Calculated properties

We ran r²SCAN on LaIn3S6 in P21/m and found that its maximum polar LO phonon wavenumber is 333 1/cm.
We ran r²SCAN on Mg4Pd15Sn in P4/mmm and found that its interband ε2 at 0.5 eV is 126, its interband ε2 at 0.75 eV is 56, its interband ε2 at 1 eV is 34, its interband ε2 at 1.25 eV is 22, its interband ε2 at 1.5 eV is 20 and its interband ε2 at 2 eV is 19.